First-principles data

We ran r2SCAN+rVV10 on NpLi4O5 in I4/m and found that its G is 62 GPa and its Young's modulus (Y) is 152 GPa. We ran r2SCAN+rVV10 on C4H12AlF5N10 in Fdd2 and found that its G is 12.8 GPa, its Young's modulus (Y) is 34.4 GPa, its Poisson's ratio ν is 0.34, its volumetric mass density is 1.94 g cm⁻³, its bulk modulus under hydrostatic loading is 34.8 GPa and its universal anisotropy index A^U is 0.67. We ran r²SCAN on CuK7Si8 in Pa-3 and found that its G is 11 GPa and its Young's modulus (Y) is 28 GPa. When Rh6MgGeAs3 in P-6m2 is calculated with r²SCAN, the G is 60.6 GPa, the Young's modulus (Y) is 165 GPa, the Poisson's ratio ν is 0.36, the volumetric mass density is 9.39 g cm⁻³, the bulk modulus under hydrostatic loading is 191 GPa and the universal anisotropy index A^U is 0.25. We ran r2SCAN+rVV10 on NaSnP in P63mc and found that its G is 22.9 GPa, its Young's modulus (Y) is 56.7 GPa, its Poisson's ratio ν is 0.24, its volumetric mass density is 3.80 g cm⁻³, its bulk modulus under hydrostatic loading is 33.8 GPa and its universal anisotropy index A^U is 0.89. We ran r²SCAN on Al10Ga2InSb11As2 in C2 and found that its G is 33 GPa and its Young's modulus (Y) is 84 GPa. When RuMgSc2 in P4/mmm is calculated with r²SCAN, the G is 42.2 GPa, the Young's modulus (Y) is 106 GPa, the Poisson's ratio ν is 0.26, the volumetric mass density is 4.42 g cm⁻³, the bulk modulus under hydrostatic loading is 67.5 GPa and the universal anisotropy index A^U is 1.7. When AlNb4C3 in P6_3/mmc is calculated with r²SCAN, the G is 154 GPa, the Young's modulus (Y) is 376 GPa, the Poisson's ratio ν is 0.22, the volumetric mass density is 6.95 g cm⁻³, the bulk modulus under hydrostatic loading is 226 GPa and the universal anisotropy index A^U is 0.07. As measured, it has a shear modulus of 127 GPa (413 MAX phase), a Young's modulus of 306 GPa (413 MAX phase), a Poisson's ratio of 0.2 (413 MAX phase) and a density of 6.98 g/cm³. We ran GGA-PBEsol on Sn8Ir6Fe4Ta7Ti in P-4m2 and found that its G is 84 GPa and its Young's modulus (Y) is 220 GPa. When Bi17GdSb6Se36 in Pm is calculated with r2SCAN+rVV10, the G is 11 GPa and the Young's modulus (Y) is 30 GPa. When ordered MgCuSn0.5Ge0.5 in P-4m2 is calculated with r²SCAN, the G is 39 GPa and the Young's modulus (Y) is 100 GPa. When Ca2SbAs2 in P4/mbm is calculated with r2SCAN+rVV10, the G is 22.6 GPa, the Young's modulus (Y) is 59.8 GPa, the Poisson's ratio ν is 0.32, the volumetric mass density is 4.76 g cm⁻³, the bulk modulus under hydrostatic loading is 56.0 GPa and the universal anisotropy index A^U is 2.3. When DyGa in Cmcm is calculated with r²SCAN, the G is 48 GPa and the Young's modulus (Y) is 118 GPa. When SrPo (strontium polonide) in Fm-3m is calculated with r²SCAN, the G is 20 GPa and the Young's modulus (Y) is 49 GPa. We ran r²SCAN on Ni2CoNb in Amm2 and found that its G is 101 GPa, its Young's modulus (Y) is 262 GPa, its Poisson's ratio ν is 0.29, its volumetric mass density is 9.34 g cm⁻³, its bulk modulus under hydrostatic loading is 210 GPa and its universal anisotropy index A^U is 0.14. When Os3WZrY in P6_3mc is calculated with r²SCAN, the G is 63 GPa and the Young's modulus (Y) is 172 GPa.